Computed values

r2SCAN+rVV10 gives La6Si2BiTe3 (C2/m) a states at the Fermi level per eV per atom of its element (Te 5p) of 0.044.